At the SevenNet-l3i5 (machine-learned potential) level, BiF4Tl (space group R-3m) shows a lowest optical phonon at the zone centre (negative if imaginary) of -76.64 cm⁻¹.